Simulation summary

- AlTi3Si [Pm-3m, #221]: MACE-MPA-0 (machine-learned potential) cell volume V (Z = 1) 95.14 Å³
- CuLi2B [P-3m1, #164]: r2SCAN+rVV10 cell volume V (8 atoms) 99.84 Å³